First-principles data

crystal & symmetry & case & theory & remark & result \\
\hline
rhombohedral SiGe$_{3}$ & R3m, #160 & -1.5% biaxial strain in the (0001) plane & r²SCAN & - & theoretical band gap E$_{g}$ 0.60 eV \\
Mn & Im-3m & - & r²SCAN & - & DOS at E$_{F}$ 0.71 per eV per atom \\
alpha′-Ag$_{3}$In & Pm$\bar{3}$m, #221 & - & HSEsol & - & average DOS within approximately ±0.2 eV of the Fermi level 0.234 states/eV per atom; average Fermi velocity 14.60 10⁵ m/s \\
Al$_{0.64}$Zr$_{0.3}$Hf$_{0.06}$O$_{1.68}$ glass & - & - & r2SCAN+rVV10 & a learned potential made the glass & gravimetric density 4.421 g/cm^3; modulus of elasticity 140.740 GPa; mean coordination of the cations 5.281; avg. bond length 1.950 Å; energy of formation ΔE$_{f}$ -3.379 eV per atom \\